{"formula": "BaPtRuO6", "sg": "P312", "xc": "r2SCAN meta-GGA", "energy above hull [meV/atom]": 30, "cohesive energy [eV/atom]": 4.85, "states at Fermi level [per eV per atom]": 0.39, "unenhanced Sommerfeld coefficient [mJ/(mol K²)]": 8.28, "density [g/cm³]": 6.47, "formation energy with spin-orbit coupling [eV/atom]": -1.417}
{"formula": "ThGeN", "sg": "P2_1/m", "xc": "r2SCAN meta-GGA", "energy above hull [meV/atom]": 0.0, "cohesive energy [eV/atom]": 6.18, "states at Fermi level [per eV per atom]": 0.35, "unenhanced Sommerfeld coefficient [mJ/(mol K²)]": 2.46, "density [g/cm³]": 8.63, "formation energy with spin-orbit coupling [eV/atom]": -1.312}
{"formula": "Pt2PoO4", "sg": "I4_1/a", "xc": "r2SCAN meta-GGA", "energy above hull [meV/atom]": 76, "cohesive energy [eV/atom]": 4.23, "states at Fermi level [per eV per atom]": 0.27, "unenhanced Sommerfeld coefficient [mJ/(mol K²)]": 4.48, "density [g/cm³]": 12.56, "formation energy with spin-orbit coupling [eV/atom]": -0.609}
{"formula": "Mn5La12C15", "sg": "P-62m", "xc": "r2SCAN meta-GGA", "energy above hull [meV/atom]": 16, "cohesive energy [eV/atom]": 5.85, "states at Fermi level [per eV per atom]": 0.20, "unenhanced Sommerfeld coefficient [mJ/(mol K²)]": 15.4, "density [g/cm³]": 6.20}
{"formula": "Al3NbTi4", "sg": "P4/mmm", "xc": "r2SCAN meta-GGA", "energy above hull [meV/atom]": 25, "cohesive energy [eV/atom]": 4.85, "states at Fermi level [per eV per atom]": 0.45, "unenhanced Sommerfeld coefficient [mJ/(mol K²)]": 8.56, "density [g/cm³]": 4.63}
{"formula": "Sr3Ir8B6", "sg": "Fmmm", "xc": "r2SCAN meta-GGA", "energy above hull [meV/atom]": 9, "cohesive energy [eV/atom]": 6.49, "states at Fermi level [per eV per atom]": 0.20, "unenhanced Sommerfeld coefficient [mJ/(mol K²)]": 8.0, "density [g/cm³]": 12.87, "formation energy with spin-orbit coupling [eV/atom]": -0.613}
{"formula": "Y3Ni2Si2", "sg": "Immm", "xc": "r2SCAN meta-GGA", "energy above hull [meV/atom]": 32, "cohesive energy [eV/atom]": 5.16, "states at Fermi level [per eV per atom]": 0.59, "unenhanced Sommerfeld coefficient [mJ/(mol K²)]": 9.73, "density [g/cm³]": 5.19}
{"formula": "Ni12Sc2Ge7", "sg": "P-6", "xc": "r2SCAN meta-GGA", "energy above hull [meV/atom]": 0.0, "cohesive energy [eV/atom]": 4.79, "states at Fermi level [per eV per atom]": 0.38, "unenhanced Sommerfeld coefficient [mJ/(mol K²)]": 18.7, "density [g/cm³]": 7.93}
{"formula": "Rh3IrZn4", "sg": "P4/mmm", "xc": "r2SCAN meta-GGA", "energy above hull [meV/atom]": 24, "cohesive energy [eV/atom]": 4.04, "states at Fermi level [per eV per atom]": 0.55, "unenhanced Sommerfeld coefficient [mJ/(mol K²)]": 10.24, "density [g/cm³]": 11.85, "formation energy with spin-orbit coupling [eV/atom]": -0.365}
{"formula": "Al8InSr5", "sg": "R-3m", "xc": "r2SCAN meta-GGA", "energy above hull [meV/atom]": 23, "cohesive energy [eV/atom]": 3.18, "states at Fermi level [per eV per atom]": 0.49, "unenhanced Sommerfeld coefficient [mJ/(mol K²)]": 16.2, "density [g/cm³]": 3.54}
{"formula": "IrCoFe14", "sg": "Cmmm", "xc": "r2SCAN meta-GGA", "energy above hull [meV/atom]": 6, "cohesive energy [eV/atom]": 4.90, "states at Fermi level [per eV per atom]": 0.57, "unenhanced Sommerfeld coefficient [mJ/(mol K²)]": 21.3, "density [g/cm³]": 8.98, "formation energy with spin-orbit coupling [eV/atom]": -0.076}
{"formula": "Fe2MgBa3O9", "sg": "P-3m1", "xc": "r2SCAN+U", "energy above hull [meV/atom]": 87, "states at Fermi level [per eV per atom]": 0.27, "unenhanced Sommerfeld coefficient [mJ/(mol K²)]": 9.6, "density [g/cm³]": 6.11}
{"formula": "PdMgP", "sg": "P-62m", "xc": "r2SCAN meta-GGA", "energy above hull [meV/atom]": 46, "cohesive energy [eV/atom]": 3.73, "states at Fermi level [per eV per atom]": 0.54, "unenhanced Sommerfeld coefficient [mJ/(mol K²)]": 3.81, "density [g/cm³]": 5.75}
{"formula": "ZrMnTe4", "sg": "P2/m", "xc": "r2SCAN+rVV10", "energy above hull [meV/atom]": 70, "cohesive energy [eV/atom]": 3.92, "states at Fermi level [per eV per atom]": 0.46, "unenhanced Sommerfeld coefficient [mJ/(mol K²)]": 6.48, "density [g/cm³]": 6.27, "formation energy with spin-orbit coupling [eV/atom]": -0.675}
{"formula": "Sc4Nb2In3C3", "sg": "C2/c", "xc": "r2SCAN meta-GGA", "energy above hull [meV/atom]": 10, "cohesive energy [eV/atom]": 5.60, "states at Fermi level [per eV per atom]": 0.49, "unenhanced Sommerfeld coefficient [mJ/(mol K²)]": 13.9, "density [g/cm³]": 5.94}
{"formula": "Al5Cu3Ca2", "sg": "Ibam", "xc": "r2SCAN meta-GGA", "energy above hull [meV/atom]": 61, "cohesive energy [eV/atom]": 3.68, "states at Fermi level [per eV per atom]": 0.37, "unenhanced Sommerfeld coefficient [mJ/(mol K²)]": 8.6, "density [g/cm³]": 3.69}
{"formula": "RhMg3Y", "sg": "P2_1/m", "xc": "r2SCAN meta-GGA", "energy above hull [meV/atom]": 20, "cohesive energy [eV/atom]": 3.32, "states at Fermi level [per eV per atom]": 0.43, "unenhanced Sommerfeld coefficient [mJ/(mol K²)]": 5.10, "density [g/cm³]": 4.03}
{"formula": "Rh6RuFe3", "sg": "P2_1/m", "xc": "r2SCAN meta-GGA", "energy above hull [meV/atom]": 74, "cohesive energy [eV/atom]": 5.36, "states at Fermi level [per eV per atom]": 0.75, "unenhanced Sommerfeld coefficient [mJ/(mol K²)]": 17.7, "density [g/cm³]": 11}
{"formula": "Rh2LaAs", "sg": "Cmcm", "xc": "r2SCAN meta-GGA", "energy above hull [meV/atom]": 0.0, "cohesive energy [eV/atom]": 5.43, "states at Fermi level [per eV per atom]": 0.41, "unenhanced Sommerfeld coefficient [mJ/(mol K²)]": 3.92, "density [g/cm³]": 8.97}
{"formula": "BiAu5Pd4", "sg": "C2/m", "xc": "r2SCAN meta-GGA", "energy above hull [meV/atom]": 95, "cohesive energy [eV/atom]": 3.63, "states at Fermi level [per eV per atom]": 0.31, "unenhanced Sommerfeld coefficient [mJ/(mol K²)]": 7.2, "density [g/cm³]": 14.72, "formation energy with spin-orbit coupling [eV/atom]": -0.033}
{"formula": "La3SnO", "sg": "C2/m", "xc": "r2SCAN+rVV10", "energy above hull [meV/atom]": 67, "cohesive energy [eV/atom]": 5.46, "states at Fermi level [per eV per atom]": 0.59, "unenhanced Sommerfeld coefficient [mJ/(mol K²)]": 6.90, "density [g/cm³]": 6.62, "formation energy with spin-orbit coupling [eV/atom]": -1.658}
{"formula": "Zr2Ba2O5", "sg": "P4/mmm", "xc": "r2SCAN meta-GGA", "energy above hull [meV/atom]": 95, "cohesive energy [eV/atom]": 6.53, "states at Fermi level [per eV per atom]": 0.06, "unenhanced Sommerfeld coefficient [mJ/(mol K²)]": 1.17, "density [g/cm³]": 6.07}
{"formula": "Zn5Cu7Ba", "sg": "Imm2", "xc": "r2SCAN meta-GGA", "energy above hull [meV/atom]": 114, "cohesive energy [eV/atom]": 2.84, "states at Fermi level [per eV per atom]": 0.41, "unenhanced Sommerfeld coefficient [mJ/(mol K²)]": 12.6, "density [g/cm³]": 7.64}
{"formula": "Al2AuTa", "sg": "P4/mmm", "xc": "r2SCAN meta-GGA", "energy above hull [meV/atom]": 99, "cohesive energy [eV/atom]": 4.97, "states at Fermi level [per eV per atom]": 0.32, "unenhanced Sommerfeld coefficient [mJ/(mol K²)]": 3.00, "density [g/cm³]": 11.19, "formation energy with spin-orbit coupling [eV/atom]": -0.345}